Q: What does r2SCAN+rVV10 give for thallium cobalt trichloride (TlCoCl3) [P6_3/mmc]?
A: The cell volume is 235.9 Å³ and the number of atoms in the cell is 10.

Task: estimate the r2SCAN result for In1 Ni4 Rh1 [P3m1].
Answer: cell volume (Z = 1) 77.22 Å³ and volume per atom 12.87 Å³

Task: estimate the PET-MAD-S 1.6+D3(BJ) (machine-learned potential) result for PbFCl-type SrFCl.
Answer: cell volume 117.4 Å³ and number of formula units Z 2

Task: estimate the r2SCAN result for C1 Cr3 N3 Ta1 [P3m1].
Answer: cell volume 70.97 Å³ and number of formula units Z 1

Task: estimate the LDA result for φ-AgIn2 [I4/mcm].
Answer: cell volume 253.4 Å³ and number of atoms in the cell 12

Q: What does r2SCAN+D3(BJ) give for mercury oxide (HgO) [C2]?
A: The cell volume is 194.6 Å³, the number of formula units Z is 6 and the volume per atom is 16.22 Å³.

Task: estimate the r2SCAN result for rock salt silver(I) chloride.
Answer: cell volume 170.5 Å³ and number of atoms in the cell 8

Task: estimate the r2SCAN result for Hf4 In1 [Immm].
Answer: cell volume 220.9 Å³, number of formula units Z 2 and volume per atom 22.09 Å³

Task: estimate the HSE06 result for Mo1 O6 Sr2 Ta1 [I4/m].
Answer: cell volume 259.6 Å³ and number of formula units Z 2

Q: What does r2SCAN give for 6R-calcium digermanide [R-3m]?
A: The cell volume (hexagonal axes) is 420.8 Å³, the number of formula units Z is 6 and the volume per atom is 23.38 Å³.

Task: estimate the HSE06 result for Cu1 Mg2 Mn1 Pt2 Ti2 [P-4m2].
Answer: cell volume (8 atoms) 117.2 Å³

Q: What does PET-OMAD-S (machine-learned potential) give for indium(III) antimonide-I?
A: The cell volume (Z = 4) is 276.8 Å³.

Task: estimate the WC result for Cd1 F6 Li2 Zn1 [R3].
Answer: cell volume (hexagonal axes) 332.4 Å³, number of formula units Z 3 and volume per atom 11.08 Å³

Q: What does HSE06+D3 give for K2SeS4 [C2/m]?
A: The cell volume (28 atoms) is 736.4 Å³.

Q: What does MACE-MPA-0 (machine-learned potential) give for C1 Pb1 Sn1 Ti1 [P3m1]?
A: The cell volume is 171.1 Å³ and the number of formula units Z is 2.

Q: What does r2SCAN+rVV10 give for K1 Li1 Po1 [P4/nmm]?
A: The cell volume is 190.2 Å³ and the number of atoms in the cell is 6.

Task: estimate the HSE06 result for Hf1 Ru2 Zr1 [Fm-3m].
Answer: cell volume 271.6 Å³, number of atoms in the cell 16 and volume per atom 16.98 Å³

Q: What does r2SCAN give for Mg1 Mn2 N2 [I4/mmm]?
A: The cell volume is 112.5 Å³ and the number of formula units Z is 2.

Q: What does PET-MAD-S 1.6+D3(BJ) (machine-learned potential) give for Ag1 Cd1 K1 S1 Se1 [P-1]?
A: The cell volume (10 atoms) is 267.0 Å³.

Task: estimate the r2SCAN result for Al1 In2 O6 Sc1 [R-3].
Answer: cell volume (hexagonal axes) 336.3 Å³ and number of formula units Z 3

Task: estimate the PET-OMAD-S (machine-learned potential) result for Mo3 Ta1 [Cmmm].
Answer: cell volume (8 atoms) 126.8 Å³ and volume per atom 15.84 Å³

Task: estimate the MACE-MPA-0 (machine-learned potential) result for Ag1 K2 Nb1 O4 [I-4].
Answer: cell volume 327.5 Å³ and number of formula units Z 2

Task: estimate the PET-MAD-S 1.6 (machine-learned potential) result for N2 Nb1 V1 [P-6].
Answer: cell volume (Z = 3) 117.2 Å³ and volume per atom 9.768 Å³

Q: What does PBEsol give for Cu1 Ta1 [P4/nmm]?
A: The cell volume is 58.54 Å³ and the number of atoms in the cell is 4.

Task: estimate the PBEsol result for Te6 Th2 Tl1 [Immm].
Answer: cell volume (18 atoms) 619.2 Å³ and volume per atom 34.40 Å³

Task: estimate the r2SCAN result for C1 Cd4 Cl4 [I4/mmm].
Answer: cell volume (Z = 2) 349.7 Å³

Task: estimate the r2SCAN result for Be1 Cr1 Mn1 S4 [Pnma].
Answer: cell volume (Z = 4) 471.2 Å³

Task: estimate the r2SCAN result for Ba1 Bi2 Zn2 [I4/mmm].
Answer: cell volume 283.9 Å³ and number of formula units Z 2

Q: What does SevenNet-l3i5 (machine-learned potential) give for NbCoGe [Pnma]?
A: The cell volume is 171.6 Å³ and the number of formula units Z is 4.

Q: What does r2SCAN give for As6 Ba4 Bi1 Mn6 Sb1 [Immm]?
A: The cell volume is 927.0 Å³ and the number of atoms in the cell is 36.

Q: What does r2SCAN give for Ag3 Al10 Na4 Si4 [P4/nmm]?
A: The cell volume (Z = 2) is 801.4 Å³ and the volume per atom is 19.08 Å³.

Q: What does r2SCAN+rVV10 give for Ca1 In5 N2 [R-3m]?
A: The cell volume (hexagonal axes, 48 atoms) is 955.7 Å³ and the volume per atom is 19.91 Å³.